Crystal & Space group & Case & Method & Remark & Number of unpaired electrons (q = +2) & Number of unpaired electrons (q = +1) & Number of unpaired electrons (q = 0) & Number of unpaired electrons (q = -1) & Number of unpaired electrons (q = -3) \\
\hline
GaAl$_{7}$N$_{8}$ & Cm, No. 8 & N$_{\mathrm{Al}}$, site 4b, x/a = 0.25, y/b = 0.25, z/c = 0.5 & r2SCAN with HSE06 band edges & further charges may be stable & 0.00 & 1 & 0.00 & 1 & 1 \\